C<sub>8</sub>H<sub>16</sub>Au<sub>2</sub>N<sub>8</sub>Zn (space group C2/m, no. 12), electrons in the conduction band; HSE06 + SOC; thermoelectric power at 600 K and a carrier density of 1e+18 cm⁻³: -626 uV/K; thermoelectric power at 600 K and a carrier density of 1e+19 cm⁻³: -428 uV/K; thermoelectric power at 600 K and a carrier density of 1e+20 cm⁻³: -231 uV/K; thermoelectric power at 600 K and a carrier density of 1e+21 cm⁻³: -34 uV/K
hexagonal cadmium(II) sulfide, electrons in the conduction band; r2SCAN + SOC; thermoelectric power at 600 K and a carrier density of 1e+18 cm⁻³: -354 uV/K; thermoelectric power at 600 K and a carrier density of 1e+19 cm⁻³: -171 uV/K; thermoelectric power at 600 K and a carrier density of 1e+20 cm⁻³: -54 uV/K
Mg4CdSe5 (space group P3m1), electrons; HSE06 + SOC; thermoelectric power at 600 K and a carrier density of 1e+18 cm⁻³: -380 uV/K; thermoelectric power at 600 K and a carrier density of 1e+19 cm⁻³: -185 uV/K; thermoelectric power at 600 K and a carrier density of 1e+20 cm⁻³: -39 uV/K
6R-CaSi2 (space group R-3m), electrons; HSE06 + SOC; thermoelectric power at 600 K and a carrier density of 1e+18 cm⁻³: -21 uV/K; thermoelectric power at 600 K and a carrier density of 1e+19 cm⁻³: -21 uV/K; thermoelectric power at 600 K and a carrier density of 1e+20 cm⁻³: -20 uV/K; thermoelectric power at 600 K and a carrier density of 1e+21 cm⁻³: -15 uV/K
GeSbTe<sub>3</sub> (space group R-3, no. 148), electrons in the conduction band; r2SCAN + SOC (remark: The undoped crystal's own electrons and holes change the coefficient by 10 μV/K or more up to 10¹⁸ per cm³ at 600 K and up to 10¹⁹ at 900 K, and the second set's often at heavier doping and lower temperature too. Those values hang on the gap, and on giving electrons and holes the same relaxation time. r2SCAN usually makes a gap too narrow. HSE06 gives these bands a gap of 0.34 eV); thermoelectric power at 600 K and a carrier density of 1e+18 cm⁻³: -154 uV/K; thermoelectric power at 600 K and a carrier density of 1e+19 cm⁻³: -190 uV/K; thermoelectric power at 600 K and a carrier density of 1e+20 cm⁻³: -164 uV/K; thermoelectric power at 600 K and a carrier density of 1e+21 cm⁻³: -76 uV/K
CsSrCl3 (space group P4/mbm), electrons; HSE06 + SOC; thermoelectric power at 600 K and a carrier density of 1e+18 cm⁻³: -469 uV/K; thermoelectric power at 600 K and a carrier density of 1e+19 cm⁻³: -274 uV/K; thermoelectric power at 600 K and a carrier density of 1e+20 cm⁻³: -107 uV/K
BaNi<sub>2</sub>P<sub>4</sub> (space group Immm, no. 71), p-type carriers; HSE06 + SOC; thermoelectric power at 600 K and a carrier density of 1e+18 cm⁻³: 12 uV/K; thermoelectric power at 600 K and a carrier density of 1e+19 cm⁻³: 12 uV/K; thermoelectric power at 600 K and a carrier density of 1e+20 cm⁻³: 12 uV/K; thermoelectric power at 600 K and a carrier density of 1e+21 cm⁻³: 12 uV/K
pseudo-orthorhombic CAS2, electrons in the conduction band; HSE06 + SOC; thermoelectric power at 600 K and a carrier density of 1e+18 cm⁻³: -494 uV/K; thermoelectric power at 600 K and a carrier density of 1e+19 cm⁻³: -298 uV/K; thermoelectric power at 600 K and a carrier density of 1e+20 cm⁻³: -124 uV/K
C<sub>6</sub>H<sub>8</sub>O<sub>4</sub>Zn (space group P-1, no. 2), electrons in the conduction band; r2SCAN + SOC (remark: The electrons are so heavy that they may hop rather than move in bands, which the calculation assumes); thermoelectric power at 600 K and a carrier density of 1e+18 cm⁻³: -781 uV/K; thermoelectric power at 600 K and a carrier density of 1e+19 cm⁻³: -583 uV/K; thermoelectric power at 600 K and a carrier density of 1e+20 cm⁻³: -384 uV/K; thermoelectric power at 600 K and a carrier density of 1e+21 cm⁻³: -187 uV/K
Ga<sub>2</sub>SnO<sub>4</sub> (space group Ama2, no. 40), electrons in the conduction band; r2SCAN + SOC; thermoelectric power at 600 K and a carrier density of 1e+18 cm⁻³: -697 uV/K; thermoelectric power at 600 K and a carrier density of 1e+19 cm⁻³: -499 uV/K; thermoelectric power at 600 K and a carrier density of 1e+20 cm⁻³: -305 uV/K; thermoelectric power at 600 K and a carrier density of 1e+21 cm⁻³: -129 uV/K
MgZr(SO<sub>4</sub>)<sub>3</sub> (space group R3c, no. 161), p-type carriers; r2SCAN + SOC (remark: The holes are so heavy that they may hop rather than move in bands, which the calculation assumes); thermoelectric power at 600 K and a carrier density of 1e+18 cm⁻³: 796 uV/K; thermoelectric power at 600 K and a carrier density of 1e+19 cm⁻³: 598 uV/K; thermoelectric power at 600 K and a carrier density of 1e+20 cm⁻³: 400 uV/K; thermoelectric power at 600 K and a carrier density of 1e+21 cm⁻³: 208 uV/K
RbSb<sub>2</sub>Se<sub>4</sub> (space group P-1, no. 2), electrons in the conduction band; HSE06 + SOC; thermoelectric power at 600 K and a carrier density of 1e+18 cm⁻³: -619 uV/K; thermoelectric power at 600 K and a carrier density of 1e+19 cm⁻³: -421 uV/K; thermoelectric power at 600 K and a carrier density of 1e+20 cm⁻³: -232 uV/K; thermoelectric power at 600 K and a carrier density of 1e+21 cm⁻³: -91 uV/K
ThZr2F12 (space group C2/m), holes; HSE06 + SOC (remark: The holes are so heavy that they may hop rather than move in bands, which the calculation assumes); thermoelectric power at 600 K and a carrier density of 1e+18 cm⁻³: 839 uV/K; thermoelectric power at 600 K and a carrier density of 1e+19 cm⁻³: 641 uV/K; thermoelectric power at 600 K and a carrier density of 1e+20 cm⁻³: 442 uV/K; thermoelectric power at 600 K and a carrier density of 1e+21 cm⁻³: 240 uV/K
NASICON-type magnesium titanium phosphate, p-type carriers; HSE06 + SOC; thermoelectric power at 600 K and a carrier density of 1e+18 cm⁻³: 682 uV/K; thermoelectric power at 600 K and a carrier density of 1e+19 cm⁻³: 484 uV/K; thermoelectric power at 600 K and a carrier density of 1e+20 cm⁻³: 286 uV/K; thermoelectric power at 600 K and a carrier density of 1e+21 cm⁻³: 94 uV/K
Ba<sub>2</sub>Ca(PO<sub>4</sub>)<sub>2</sub> (space group C2/m, no. 12), p-type carriers; HSE06 + SOC (remark: The holes are so heavy that they may hop rather than move in bands, which the calculation assumes); thermoelectric power at 600 K and a carrier density of 1e+18 cm⁻³: 807 uV/K; thermoelectric power at 600 K and a carrier density of 1e+19 cm⁻³: 608 uV/K; thermoelectric power at 600 K and a carrier density of 1e+20 cm⁻³: 410 uV/K; thermoelectric power at 600 K and a carrier density of 1e+21 cm⁻³: 213 uV/K
Hf<sub>2</sub>Ni<sub>2</sub>GaBi (space group I-42d, no. 122), electrons in the conduction band; HSE06 + SOC; thermoelectric power at 600 K and a carrier density of 1e+18 cm⁻³: -271 uV/K; thermoelectric power at 600 K and a carrier density of 1e+19 cm⁻³: -375 uV/K; thermoelectric power at 600 K and a carrier density of 1e+20 cm⁻³: -210 uV/K; thermoelectric power at 600 K and a carrier density of 1e+21 cm⁻³: -72 uV/K
RhSnS (space group P2<sub>1</sub>/c, no. 14), electrons in the conduction band; HSE06 + SOC; thermoelectric power at 600 K and a carrier density of 1e+18 cm⁻³: 84 uV/K; thermoelectric power at 600 K and a carrier density of 1e+19 cm⁻³: -484 uV/K; thermoelectric power at 600 K and a carrier density of 1e+20 cm⁻³: -338 uV/K; thermoelectric power at 600 K and a carrier density of 1e+21 cm⁻³: -152 uV/K
ordered Ge<sub>0.5</sub>Si<sub>0.5</sub>O<sub>2</sub> (space group I-4, no. 82), electrons in the conduction band; r2SCAN + SOC; thermoelectric power at 600 K and a carrier density of 1e+18 cm⁻³: -504 uV/K; thermoelectric power at 600 K and a carrier density of 1e+19 cm⁻³: -308 uV/K; thermoelectric power at 600 K and a carrier density of 1e+20 cm⁻³: -132 uV/K
Cu2HgSiTeS3 (space group Cm), electrons; r2SCAN + SOC (remark: The undoped crystal's own electrons and holes change the coefficient by 10 μV/K or more up to 10¹⁸ per cm³ at 600 K and up to 10¹⁹ at 900 K, and the second set's often at heavier doping and lower temperature too. Those values hang on the gap, and on giving electrons and holes the same relaxation time. r2SCAN usually makes a gap too narrow. HSE06 gives these bands a gap of 1.21 eV); thermoelectric power at 600 K and a carrier density of 1e+18 cm⁻³: -406 uV/K; thermoelectric power at 600 K and a carrier density of 1e+19 cm⁻³: -265 uV/K; thermoelectric power at 600 K and a carrier density of 1e+20 cm⁻³: -114 uV/K
Sr<sub>2</sub>SiO<sub>4</sub> (strontium orthosilicate) (space group Fddd, no. 70), p-type carriers; r2SCAN + SOC; thermoelectric power at 600 K and a carrier density of 1e+18 cm⁻³: 774 uV/K; thermoelectric power at 600 K and a carrier density of 1e+19 cm⁻³: 576 uV/K; thermoelectric power at 600 K and a carrier density of 1e+20 cm⁻³: 378 uV/K; thermoelectric power at 600 K and a carrier density of 1e+21 cm⁻³: 181 uV/K
CaSeO4 (space group I41/a), electrons; r2SCAN + SOC; thermoelectric power at 600 K and a carrier density of 1e+18 cm⁻³: -510 uV/K; thermoelectric power at 600 K and a carrier density of 1e+19 cm⁻³: -314 uV/K; thermoelectric power at 600 K and a carrier density of 1e+20 cm⁻³: -137 uV/K; thermoelectric power at 600 K and a carrier density of 1e+21 cm⁻³: -48 uV/K
Zr<sub>2</sub>Al<sub>4</sub>C<sub>5</sub> (space group R-3m, no. 166), p-type carriers; r2SCAN + SOC (remark: The undoped crystal's own electrons and holes change the coefficient by 10 μV/K or more up to 10²¹ per cm³ at 300 K, up to 10²¹ at 600 K and up to 10²¹ at 900 K, and the second set's often at heavier doping and lower temperature too. Those values, of which some even have their sign reversed, hang on the overlap, and on giving electrons and holes the same relaxation time. r2SCAN can close a real gap. HSE06 gives these bands no gap); thermoelectric power at 600 K and a carrier density of 1e+18 cm⁻³: -5 uV/K; thermoelectric power at 600 K and a carrier density of 1e+19 cm⁻³: -5 uV/K; thermoelectric power at 600 K and a carrier density of 1e+20 cm⁻³: -5 uV/K; thermoelectric power at 600 K and a carrier density of 1e+21 cm⁻³: -2 uV/K
Sr<sub>2</sub>Sb<sub>2</sub>O<sub>2</sub>Te<sub>3</sub> (space group C2/m, no. 12), electrons in the conduction band; r2SCAN + SOC (remark: The undoped crystal's own electrons and holes change the coefficient by 10 μV/K or more up to 10¹⁹ per cm³ at 600 K and up to 10²⁰ at 900 K, and the second set's often at heavier doping and lower temperature too. Those values hang on the gap, and on giving electrons and holes the same relaxation time. r2SCAN usually makes a gap too narrow. HSE06 gives these bands a gap of 0.53 eV); thermoelectric power at 600 K and a carrier density of 1e+19 cm⁻³: -386 uV/K; thermoelectric power at 600 K and a carrier density of 1e+20 cm⁻³: -230 uV/K; thermoelectric power at 600 K and a carrier density of 1e+21 cm⁻³: -92 uV/K
RbCaAs (space group P4/nmm, no. 129), electrons in the conduction band; r2SCAN + SOC; thermoelectric power at 600 K and a carrier density of 1e+18 cm⁻³: -414 uV/K; thermoelectric power at 600 K and a carrier density of 1e+19 cm⁻³: -223 uV/K; thermoelectric power at 600 K and a carrier density of 1e+20 cm⁻³: -80 uV/K